Computed values

Task: estimate the an estimate of the branch point (r2SCAN) result for chalcopyrite magnesium silicon arsenide.
Answer: height of the branch point above the valence-band top 0.56 eV